intermetallic LuRu3Be2 (P6/mmm) was studied in DFT-r2SCAN, where its unit cell volume equals 85.44 Å³ and its number of atoms in the cell equals 6.

Within r²SCAN+rVV10, the mercury manganese sulfide Hg3MnS4 (Pmn2_1) is found to have a cell volume V (16 atoms) of 391.4 Å³.

the hafnium tantalum niobium carbide Hf4TaNbC6 (C2/m) was studied in PET-OMat-S (machine-learned potential), where its unit-cell volume equals 289.8 Å³ and its number of formula units Z equals 2.

intermetallic Ti2Nb2AgCu5 (P4mm) was studied in PET-OMat-S (machine-learned potential), where its unit cell volume equals 149.3 Å³ and its number of formula units Z equals 1.

NbVWS8 (Cm) was studied in rev-vdW-DF2, where its unit-cell volume (22 atoms) equals 594.5 Å³.

Within DFT-r2SCAN, the calcium hafnium fluoride CaHfF6 (Cmcm) is found to have a cell volume V (32 atoms) of 678.7 Å³.

KHCO3 (potassium bicarbonate) (P-1) was studied in MACE-MPA-0 (machine-learned potential), where its volume of the unit cell equals 161.5 Å³ and its number of formula units Z equals 2.

the magnesium mercury zinc telluride MgHg2Zn2Te5 (F222) was studied in DFT-r2SCAN, where its unit-cell volume (40 atoms) equals 1291 Å³.

Within PET-OMAD-S (machine-learned potential), ZrSnSe4 (Cmmm) is found to have a volume of the conventional unit cell (Z = 2) of 317.6 Å³.

TaC (P63/mmc) was studied in DFT-r2SCAN, where its unit-cell volume (4 atoms) equals 44.36 Å³.

Within DFT-HSE06, the cadmium zinc oxide CdZn2O3 (Cmc2_1) is found to have a volume of the unit cell of 317.0 Å³ and a number of atoms in the cell of 24.

intermetallic TiIrAu (C2/m) was studied in DFT-r2SCAN, where its conventional cell volume (12 atoms) equals 190.0 Å³ and its volume per atom equals 15.83 Å³.

Within DFT-PBE, Ru4PtCu4Al3 (Cm) is found to have a unit-cell volume of 324.8 Å³ and a number of formula units Z of 2.

Within r²SCAN+rVV10, the potassium calcium iodide K4CaI6 (R-3c) is found to have a volume of the unit cell (hexagonal axes, 66 atoms) of 2736 Å³ and a volume per atom of 41.46 Å³.

Within r²SCAN+rVV10, Na2ZrBr6 (R-3) is found to have a unit cell volume (hexagonal axes) of 806.5 Å³ and a number of atoms in the cell of 27.

the lanthanum tungsten carbide La2W2C3 (C2/m) was studied in DFT-r2SCAN, where its conventional cell volume (Z = 2) equals 245.1 Å³ and its volume per atom equals 17.51 Å³.

intermetallic Ti2MoPt (P4/mmm) was studied in PET-OMAD-S (machine-learned potential), where its volume of the conventional unit cell equals 60.88 Å³ and its number of formula units Z equals 1.

Within PET-MAD-S 1.6 (machine-learned potential), intermetallic SrMgPd2 (R-3m) is found to have a unit-cell volume (hexagonal axes) of 276.2 Å³, a number of formula units Z of 3 and a volume per atom of 23.02 Å³.

Within DFT-PBEsol, Hg8SeTe7 (Pmm2) is found to have a volume of the conventional unit cell of 542.1 Å³ and a number of formula units Z of 1.

Within DFT-PBEsol, intermetallic YCd3 (Fm-3m) is found to have a cell volume of 349.9 Å³, a number of atoms in the cell of 16 and a volume per atom of 21.87 Å³.

Within DFT-PBEsol, intermetallic Zr3TiVAg (I4/mmm) (remark: doubtful) is found to have a cell volume of 451.9 Å³ and a number of formula units Z of 4.

the molybdenum cobalt sulfide Mo2CoS4 (C2/m) was studied in PET-OMat-S (machine-learned potential), where its unit cell volume equals 213.8 Å³, its number of atoms in the cell equals 14 and its volume per atom equals 15.27 Å³.

Within CHGNet 0.3.0 (machine-learned potential), the yttrium scandium aluminum nitride YSc2Al2N5 (R3m) is found to have a unit-cell volume (hexagonal axes) of 328.7 Å³, a number of formula units Z of 3 and a volume per atom of 10.96 Å³.

Within r²SCAN+rVV10, the cesium sodium manganese arsenide CsNaMn2As2 (P4/nmm) is found to have a cell volume V (12 atoms) of 290.0 Å³.

In7Te (Fm-3m) was studied in DFT-HSE06, where its unit cell volume equals 901.5 Å³ and its number of atoms in the cell equals 32.

the yttrium zirconium lead antimonide Y4Zr4Pb3Sb (I4mm) was studied in DFT-PBEsol, where its unit cell volume equals 614.9 Å³, its number of formula units Z equals 2 and its volume per atom equals 25.62 Å³.

Ga2 In2 P3 Sb1 (Cmm2) was studied in DFT-PBE, where its unit cell volume (16 atoms) equals 412.6 Å³.

Within DFT-r2SCAN, MgSi2 (P4332) is found to have a cell volume (Z = 4) of 231.2 Å³.

As1 La1 S1 (Pnma) was studied in r²SCAN+D3(BJ)-ATM, where its unit-cell volume equals 284.9 Å³ and its number of formula units Z equals 4.

Within SCAN, the sodium beryllium arsenide NaBeAs (P4/nmm) is found to have a volume of the unit cell (6 atoms) of 103.2 Å³.

Within DFT-r2SCAN, intermetallic Ca2RhPt3 (R-3m) is found to have a cell volume V (hexagonal axes) of 330.1 Å³ and a number of formula units Z of 3.

Within DFT-r2SCAN, the zirconium ruthenium arsenide ZrRuAs (Pnma) is found to have a volume of the conventional unit cell (12 atoms) of 197.8 Å³.